DFT results

α-BiSeO₃Cl, neutral Fᵢ, 24-atom simulation cell | DFT (LDA) (remark: doubtful) | net spin moment of the cell 0.000 μB | largest spin moment on one atom 0.000 μB